Sn3Zn2Au4 (C2/m); r2SCAN meta-GGA; field gradient Vzz (Zn) 6.52 ×10²¹ V/m²; field gradient's asymmetry (Zn) 0.23; quadrupole coupling size (Zn) 19.2 MHz; highest NQR line (Zn) 5.71 MHz
LiCa2AcSe4 (P2/m); r2SCAN+rVV10 shifted to the HSE06 gap; calculated onset above band gap 0.93 eV; onset of direct absorption at 10 per μm 3.66 eV; direct absorption at 589 nm 0.00 per μm; efficiency of an ideal solar cell 0.5 μm thick by direct absorption 2.6 %
NiAs-type AlAs (P6_3/mmc); r2SCAN meta-GGA (remark: metallic, and in good metals electrons carry most of the heat); electronic thermal conductivity by Wiedemann Franz at 300 K 19 W/(m K); bulk over shear modulus 2.19; longitudinal sound speed 5.66 km/s; transverse sound speed 3.01 km/s; mean sound speed 3.37 km/s; Debye temperature 382 K; minimum lattice thermal conductivity 0.94 W/(m K) [measured: AlAs (F-43m): longitudinal speed of sound = 5.7 km/s (approximate, derived from GaAs/AlAs superlattice line frequencies with elastic model, along growth axis, Raman folded acoustic phonons); AlAs (sphalerite, F-43m): Debye temperature = 417 K]
Y2RhPtSi4 (Amm2); r2SCAN meta-GGA; colour CIELAB (L*) 76; colour CIELAB (a*) -2; colour CIELAB (b*) 6; colour CIELAB (C*) 6
V3Mn (P4/mmm); r2SCAN meta-GGA (remark: without LO-TO splitting); top optical phonon 334 cm⁻¹
Chevrel-phase Mo6SrS8; r2SCAN meta-GGA; highest phonon frequency 440 cm-1; mean phonon frequency 229 cm-1; Debye temperature of the mean phonon frequency 439 K; widest phonon gap 70 cm-1; zero point energy 42.5 meV/atom; isochoric specific heat at 298 K 0.363 J/(g K)
TiO (P-62m); DFT (PBEsol); lowest optical phonon at the zone centre (negative if imaginary) 253.5 cm⁻¹
Pd4Se (P-421c); r2SCAN meta-GGA (remark: metallic, and in good metals electrons carry most of the heat); electronic thermal conductivity by Wiedemann Franz at 300 K 14 W/(m K); bulk over shear modulus 3.85; longitudinal sound speed 4.36 km/s; transverse sound speed 1.91 km/s; mean sound speed 2.16 km/s; Debye temperature 256 K; minimum lattice thermal conductivity 0.72 W/(m K)